Computed values

We ran r2SCAN meta-GGA on sulvanite-type copper niobium selenide and found that its electric field gradient asymmetry η at the selenium nucleus is 0.00.
When a crystalline MgNb electrode on amorphous HfSiO₄, with 7 interfacial O atoms per nm² is calculated with r2SCAN with HSE06 band edges (remark: a learned potential made the glass; doubtful), the Schottky barrier height for holes is 5.053 eV.
When a (110) slab of sperrylite (platinum diarsenide) (terminated by As over Pt₂As₂) is calculated with r2SCAN meta-GGA, the out-of-plane displacement of outer arsenic atoms (positive away from the slab centre) is -0.02 Å.
When B₄InPSb₄ [I-4, tetragonal] is calculated with GGA-PBEsol, the transverse wave speed c_T in a polycrystalline solid is 3.378 km s⁻¹ and the Debye temperature from elastic constants is 418.7 K.